| Crystal | Space group | System | Theory | Remark | Result | experiment |
|---|---|---|---|---|---|---|
| Sc3NbO | Pm-3m | - | r²SCAN | - | DOS at EF 0.88 per eV per atom | - |
| rhombohedral Bi2Pb12Se15 | R-3m | - | r²SCAN+rVV10 | - | magnetization M 0.00 μB/atom | - |
| cubic BiCs3Se3 | P2_13 | - | r²SCAN+rVV10 | - | electric field gradient Vzz at Bi -32.6 ×10²¹ V/m²; EFG asymmetry parameter η at the Bi site 0.00; modulus of the bismuth nuclear quadrupole coupling e²Qq/h 332 MHz; highest zero-field quadrupole resonance frequency of the Bi nuclei 55.4 MHz; electric field gradient Vzz at Se 32.9 ×10²¹ V/m²; EFG asymmetry parameter η at the Se site 0.13 | - |
| rhombohedral B2MgO6Sr2 | R-3m | - | r²SCAN | - | CBM effective mass 0.53 m_0 | - |
| monoclinic Br6In2Nb | C2/m | - | LAK | doubtful: it includes the strain energy of another functional's geometry | formation energy per atom -1.16 eV atom⁻¹ | - |
| rhombohedral F3Zn | R-3c | - | r²SCAN | - | magnetization M 0.25 μB/atom | - |
| trigonal Cl2NiSiY2 | P3m1 | neutral vacant Cl site | r²SCAN+rVV10 | - | change in total cell magnetization due to one vacancy 0.43 Bohr magnetons | - |
| orthorhombic Al2O4Pb | Ama2 | - | r²SCAN shifted to the HSE06 gap | - | long-wavelength limit of the optical refractive index n∞ 1.84; optical permittivity ε_opt 3.40; index of refraction at 589 nm 1.88; optical anisotropy Δn in the long-wavelength limit 0.028; Δn(589 nm) 0.031; Abbe coefficient 33 | Al2O4Pb (phase not stated): refractive index = 1.85 (at 589 nm, least principal value) |